DFT results

r²SCAN+rVV10 run on copper(I) perrhenate (space group #82) finished: net magnetic moment = 0.00 μB/formula unit
r²SCAN+U+rVV10 run on K2Mn3Br2Cl6 (space group #166) finished: net magnetic moment = 0.00 μB/formula unit
rev-vdW-DF2 run on Co4AgTi5 (space group #123) finished: net magnetic moment = 2.93 μB/formula unit
DFT (r2SCAN) run on CaLaPt (space group P4/mmm) finished: net magnetic moment = 0.00 μB/formula unit